Crystal  Space group  Method  Result
hexagonal Sr3Ta6Si4O26  P-62m, No. 189  HSE06  volume of the conventional unit cell 530.8 Å³; number of formula units Z 1; volume per atom 13.61 Å³
rhombohedral BiAs3Te6  R3m, No. 160  HSE06+D3  unit cell volume (hexagonal axes, Z = 3) 823.8 Å³
hexagonal Ni6BC2  P-62m, No. 189  PBEsol  unit cell volume (9 atoms) 76.61 Å³
Ti3VNi4  P4/mmm  MACE-MPA-0 (machine-learned potential)  unit cell volume 106.2 Å³; number of formula units Z 1
hexagonal LaMn3Ni2  P6/mmm, No. 191  r²SCAN  unit cell volume (Z = 3) 301.5 Å³
NaCrBr3  P21/c  r²SCAN+rVV10  conventional cell volume (Z = 4) 497.2 Å³
CsNa2Sb  Fm-3m  PBEsol  unit cell volume (Z = 4) 509.8 Å³; volume per atom 31.87 Å³
NbCoSi  F-43m  r²SCAN  unit-cell volume (12 atoms) 175.3 Å³
cubic Co2Si (dicobalt silicide)  Fm-3m, No. 225  optB86b-vdW  cell volume V (Z = 4) 144.0 Å³; volume per atom 12.00 Å³
orthorhombic NaScPb  Pnma, No. 62  r²SCAN  volume of the conventional unit cell 339.1 Å³; number of atoms in the cell 12
rhombohedral Co2AgCu  R-3m, No. 166  PET-OMat-S (machine-learned potential)  unit cell volume (hexagonal axes, Z = 3) 155.7 Å³
Na2Ga2SSe3  C2  HSE06  unit-cell volume 413.3 Å³; number of atoms in the cell 16